Calculated properties

According to DFT (PBE), Ba2NiTeO6 (R-3m) has a net moment of 0.00 μB/formula unit. According to HSEsol, BeSe (R3m) has a net magnetisation of 0.00 μB per formula unit. According to hybrid DFT (HSE06), VPtS4 (P2/m) (remark: another spin order may be lower) has a magnetic moment of 1.03 μB/formula unit. At the DFT (r2SCAN) level, ScHfFe3Ga (P-3m1) shows a net magnetisation of 0.00 μB per formula unit. At the rev-vdW-DF2 level, sursassite (Mn2Al3Si3O11(OH)3) (remark: in its own antiferromagnetic order) shows a magnetic moment of 0.00 μB/formula unit. According to DFT (r2SCAN), Ca2Pd6B (Fm-3m) has a total spin moment of 0.00 μB per formula unit. At the DFT (r2SCAN) level, Sc3TaOs2Cu (I4mm) shows a net magnetic moment of 0.00 μB per formula unit. At the DFT (r2SCAN) level, K2Au (Fm-3m) shows a total magnetic moment per formula unit of 0.68 μB. At the optB86b-vdW level, bismuth disulfide (C2/m) shows a net moment per formula unit of 0.00 μB. At the DFT (r2SCAN) level, RbNa2AlH6 (R3m) shows a total spin moment of 0.00 μB/formula unit. According to DFT (r2SCAN), Li6CrH8 (Fm-3m) has a net magnetisation of 4.00 μB per formula unit. According to DFT (r2SCAN), ScZr3C4 (R-3m) has a total magnetic moment per formula unit of 0.00 μB.